Computed values

FeIr2Pt (P2/m) by r2SCAN => states at the Fermi level 0.73 per eV per atom
FePt2 (I4/mmm) by r2SCAN => states at the Fermi level 0.57 per eV per atom
Zr6SbN (R-3) by r2SCAN => states at the Fermi level 0.72 per eV per atom
Ba2Ag3AlSn4 (P-4m2) by r2SCAN => states at the Fermi level 0.41 per eV per atom
Zn4RhNiLa2 (Amm2) by r2SCAN => states at the Fermi level 0.48 per eV per atom
Mn3Rh4Ge (I4/mmm) by r2SCAN => states at the Fermi level 0.52 per eV per atom
FeCoRb2Se4 (Fddd) by r2SCAN+rVV10 => states at the Fermi level 0.48 per eV per atom
Sr3O2F (Cmcm) by r2SCAN => states at the Fermi level 0.13 per eV per atom